First-principles data

## CuAgAl₂Te₄ (I4̄, no. 82)
GGA-PBEsol results
transverse elastic wave velocity in the polycrystal: 1.986 km/s
Debye temperature from elastic constants: 217.3 K

## YWN₃ (Pm, no. 6)
GGA-PBEsol results
transverse elastic wave velocity in the polycrystal: 2.468 km/s
Debye temperature from elastic constants: 335.9 K

## Sc2S2Se (Immm)
DFT-LDA results
transverse elastic wave velocity in the polycrystal: 3.270 km/s
Debye temperature from elastic constants: 390.1 K

## ordered AlAs₀.₂₅P₀.₇₅ (Pmm2, no. 25)
GGA-PBEsol results
transverse elastic wave velocity in the polycrystal: 4.028 km/s
Debye temperature from elastic constants: 483.8 K

## Gd₃Se₂F₄ (I4/mmm, no. 139)
GGA-PBEsol results
transverse elastic wave velocity in the polycrystal: 2.241 km/s
Debye temperature from elastic constants: 289.4 K

## ordered ZnAs₁.₂₅P₀.₇₅ (P1, no. 1)
PET-OMat-S+D3(BJ) (machine-learned potential) results
transverse elastic wave velocity in the polycrystal: 2.806 km/s
Debye temperature from elastic constants: 331.7 K

## VWN2 (Pmm2)
r²SCAN results
transverse elastic wave velocity in the polycrystal: 4.551 km/s
Debye temperature from elastic constants: 710.6 K

## CuAgHgSnS₄ (I4̄, no. 82)
PET-OMat-S (machine-learned potential) results
transverse elastic wave velocity in the polycrystal: 1.835 km/s
Debye temperature from elastic constants: 214.4 K